Calculated properties

According to r2SCAN, BeP [C2/m] has an E_hull of 65 meV atom⁻¹, a cohesion energy of 3.88 eV atom⁻¹ and a crystal density of 2.23 g/cm^3.
At the r2SCAN+U level, Co2CaO4 [Pnma] shows an E_hull of 39 meV atom⁻¹ and a crystal density of 5.64 g/cm^3.
According to r2SCAN+U, Cr2PO4Br [P21/c] has an E_hull of 12 meV atom⁻¹ and a crystal density of 3.99 g/cm^3.
At the r2SCAN+rVV10 level, CaRbGeBr5 [C2/c] shows an E_hull of 64 meV atom⁻¹, a cohesion energy of 3.36 eV atom⁻¹ and a crystal density of 3.51 g/cm^3.
According to r2SCAN+rVV10, SnScAgTe3 [Cmcm] has an E_hull of 80 meV atom⁻¹, a cohesion energy of 3.70 eV atom⁻¹, a crystal density of 6.61 g/cm^3 and a formation energy with SOC of -0.628 eV atom⁻¹.
At the r2SCAN+rVV10 level, U2H2I3Br [P3m1] shows an E_hull of 1 meV atom⁻¹, a cohesion energy of 3.94 eV atom⁻¹, a crystal density of 7.17 g/cm^3 and a formation energy with SOC of -1.081 eV atom⁻¹.
At the r2SCAN+rVV10 level, C19H16F4O [P-1] shows an E_hull of 277 meV atom⁻¹, a cohesion energy of 4.98 eV atom⁻¹ and a crystal density of 1.46 g/cm^3.
According to r2SCAN, MoScO4Br [C2/m] has an E_hull of 3 meV atom⁻¹, a cohesion energy of 5.72 eV atom⁻¹ and a crystal density of 3.42 g/cm^3.